Computed values

Task: estimate the r2SCAN meta-GGA result for orthorhombic Y5As4Se (space group Immm).
Answer: distance to the convex hull 3 meV per atom, cohesive energy of the solid 5.37 eV/atom, N(E_F) 0.19 per eV per atom, band value of the electronic specific heat coefficient 4.4 mJ/(mol K²) and mass per unit volume 5.57 g/cm³

Q: What does r2SCAN meta-GGA give for tetragonal Au4Sr (space group I4/mmm)?
A: The distance to the convex hull is 61 meV per atom, the cohesive energy of the solid is 3.58 eV/atom, the N(E_F) is 0.26 per eV per atom, the band value of the electronic specific heat coefficient is 3.10 mJ/(mol K²), the mass per unit volume is 13.25 g/cm³ and the formation energy with SOC is -0.470 eV/atom.

Q: What does r2SCAN meta-GGA give for monoclinic Pd8Fe2Zr (space group C2/m)?
A: The distance to the convex hull is 44 meV per atom, the cohesive energy of the solid is 4.71 eV/atom, the N(E_F) is 0.55 per eV per atom, the band value of the electronic specific heat coefficient is 14.2 mJ/(mol K²) and the mass per unit volume is 10.59 g/cm³.

Task: estimate the r2SCAN meta-GGA result for orthorhombic Ta2YN4 (space group Cmcm).
Answer: distance to the convex hull 0.0 meV per atom, cohesive energy of the solid 7.17 eV/atom, N(E_F) 0.16 per eV per atom, band value of the electronic specific heat coefficient 2.66 mJ/(mol K²), mass per unit volume 10.3 g/cm³ and formation energy with SOC -1.563 eV/atom